Crystal & Symmetry & Theory & Result \\
\hline
BeGeLu (10-12) surface & No. 187 & r²SCAN+rVV10 & surface energy 2.04 J/m2 \\
AlMnNiPt & No. 119 & r2SCAN & log moment slope with log volume 0.58; hydrostatic bulk modulus 173 GPa \\